{"formula": "RbIn2PuBr6", "sg": "R3", "xc": "r2SCAN+U", "computed min. direct gap [eV]": 1.68, "computed electronic band gap E_g with SOC included [eV]": 1.76}
{"formula": "Li3Rh2Zn", "sg": "Fddd", "xc": "r²SCAN", "imaginary part of the dielectric constant due to interband transitions at 0.5 eV": 52, "imaginary part of the dielectric constant due to interband transitions at 0.75 eV": 36, "imaginary part of the dielectric constant due to interband transitions at 1 eV": 28, "imaginary part of the dielectric constant due to interband transitions at 1.25 eV": 26, "imaginary part of the dielectric constant due to interband transitions at 1.5 eV": 23, "imaginary part of the dielectric constant due to interband transitions at 2 eV": 22}
{"formula": "CaScTe2", "sg": "R-3m", "xc": "G0W0@r2SCAN", "G0W0 quasiparticle lifetime of electrons 2 eV above the Fermi level [fs]": 1.5, "λ_IMFP of electrons at an energy of 2 eV (G0W0) [nm]": 0.3, "λ_IMFP of electrons at an energy of 5 eV (G0W0) [nm]": 0.7}
{"formula": "La4Pt3Ga16", "sg": "P4/mmm", "xc": "r²SCAN", "mean atoms-in-molecules (AIM) basin volume for La [Å^3]": 21.2, "mean atoms-in-molecules (AIM) basin volume for Pt [Å^3]": 24.0, "mean atoms-in-molecules (AIM) basin volume for Ga [Å^3]": 18.5}
{"formula": "BaLa2Ti3O10", "sg": "Cmcm", "xc": "r²SCAN", "Pugh's ratio B/G": 1.99, "longitudinal acoustic velocity [km s⁻¹]": 6.43, "transverse elastic wave velocity v_t [km s⁻¹]": 3.53, "Debye velocity [km s⁻¹]": 3.93, "Debye characteristic temperature [K]": 494, "glass limit of κ_lat [W m⁻¹ K⁻¹]": 1.3}
{"formula": "LaPdAs", "sg": "P6_3/mmc", "xc": "r²SCAN", "Pd–As nearest-neighbor distance [Å]": 2.54, "La–As nearest-neighbor distance [Å]": 3.24}
{"formula": "Dy2Pd2Cd", "sg": "P4/mbm", "xc": "r²SCAN", "mean onsite force constant of the dysprosium atoms [N/m]": 85, "mean onsite force constant of the palladium atoms [N/m]": 68, "mean onsite force constant of the cadmium atoms [N/m]": 50}
{"formula": "Cs2PdCdH6", "sg": "Fm-3m", "xc": "r²SCAN", "electron effective mass m* [m0]": 0.51}
{"formula": "LiSr2(CN2)Br3", "sg": "Fd-3m", "xc": "r²SCAN", "mean onsite force constant of the lithium atoms [N/m]": 16, "mean onsite force constant of the strontium atoms [N/m]": 86, "mean onsite force constant of the carbon atoms [N/m]": 887, "mean onsite force constant of the nitrogen atoms [N/m]": 501, "mean onsite force constant of the bromine atoms [N/m]": 38}
{"formula": "gadolinium mononitride", "sg": "Fm-3m", "lab value": "saturation moment per atom = 3.3 μB (0 K)", "xc": "r²SCAN", "saturation magnetization [T]": 2.65, "spin polarization at E_F [%]": 100}
{"formula": "Ca3TiO5", "sg": "P4/nmm", "xc": "r²SCAN", "ΔE_f [eV/atom]": -3.3}
{"formula": "HfVPt6", "sg": "P4/mmm", "xc": "r²SCAN", "ΔE_f [eV/atom]": -0.8}